First-principles data

In7PAs4Sb2 (space group R3m) / DFT-r2SCAN / volume of the conventional unit cell (hexagonal axes): 1258 Å³ / number of formula units Z: 3